Task: estimate the r2SCAN+rVV10 result for LuTe2Tl [R-3m].
Answer: convex hull distance ΔE_hull 0.0 meV per atom, cohesive energy 4.14 eV atom⁻¹, mass per unit volume 7.99 g cm⁻³ and E_form (SOC) -1.113 eV atom⁻¹
Experiment gives it a density of 7.73 g/cm³ (α-NaFeO2 type, X-ray density).

Task: estimate the GGA-PBEsol result for IrNi5 [Cmmm] (-0.75% equibiaxial strain in (010)).
Answer: net magnetic moment μ 0.53 μB/atom

Task: estimate the GGA-PBEsol result for InNZr2 MAX phase ((11-20) biaxial strain, ε_∥ = +2%, ε_⊥ = 0) (remark: without LO-TO splitting).
Answer: highest Γ-point phonon frequency 514 1/cm

Task: estimate the r2SCAN meta-GGA result for GeLa5Ni2 [I4/mcm].
Answer: width of the hyperbolic frequency range 0.00 eV and interband ε_2 averaged over 800–2500 nm 49